r2SCAN+rVV10 run on KTbTeSe (space group R3m) finished: E(VB) − E(VB−1) = 0.00 eV
r²SCAN run on intermetallic LaRuZn₂ (space group P2₁/m) finished: Re(ε) at 633 nm = 0.92, absorptive part ε2 of the complex permittivity for 633 nm light = 18
HSE run on MnTi4(PO4)6 (space group R-3), (01-12) surface, ending in P over 2 O, from the bulk band edges finished: CBM depth below vacuum = 6.26 eV
HSE06 with spin–orbit coupling run on K₂Mg(NH₂)₄ (space group P2₁/c), hole-type charge carriers (remark: The holes are so heavy that they may hop rather than move in bands, which the calculation assumes) finished: peak relaxation-time-normalized power factor at 300 K = 8.9 ×10¹⁰ W/(m K² s), peak relaxation-time-normalized power factor at 600 K = 7.9 ×10¹⁰ W/(m K² s), peak relaxation-time-normalized power factor at 900 K = 6.5 ×10¹⁰ W/(m K² s)
r²SCAN run on intermetallic RhAuZn₆ (space group Fmmm) finished: per-atom electron population of the occupied Rh(4d) states = 8.8, mean energy of the filled rhodium 4d states measured from the Fermi level = -2.26 eV, per-atom electron population of the occupied Au(5d) states = 9.7, mean energy of the filled gold 5d states measured from the Fermi level = -5.46 eV, per-atom electron population of the occupied Zn(3d) states = 10, mean energy of the filled zinc 3d states measured from the Fermi level = -7.76 eV
r²SCAN run on Nb2BN (space group Cmcm) finished: ρ (I ∥ a) at 300 K = 16 μΩ-cm, electrical resistivity along the b axis at 300 K = 40 μΩ-cm, c-axis resistivity at 300 K = 26 μΩ-cm
r²SCAN run on Pb₂SiO₄ (space group P1̄) finished: elastic tensor component C11 = 97.3 GPa, elastic tensor component C12 = 30.0 GPa, elastic tensor component C13 = 22.8 GPa, elastic tensor component C22 = 104 GPa, elastic tensor component C23 = 20.8 GPa, elastic tensor component C33 = 123 GPa
r²SCAN run on scandium hafnium sulfide (Sc₂HfS₄) (space group Cmmm) finished: per-atom electron population of the occupied Sc(3d) states = 1.8, per-atom electron population of the occupied Hf(5d) states = 2.9, per-atom electron population of the occupied S(3p) states = 4.7, mean energy of the filled sulfur 3p states measured from the Fermi level = -4.85 eV